compound; symmetry; system; method; remark; result
tetragonal ordered Cd0.5Zn0.5S; P-4m2, tetragonal; S monovacancy (V_S); HSE06 hybrid DFT; further charges may be stable; "charge-state transition level (2+/0) referenced to the VBM 1.30 eV; charge-state transition level (2+/0) under the CBM 1.24 eV"
RbYS2; R-3m; F on S's site; r²SCAN+rVV10 with HSE06 band edges; -; "charge-state transition level (+/0) referenced to the VBM 3.20 eV; charge-state transition level (+/0) under the CBM 0.07 eV"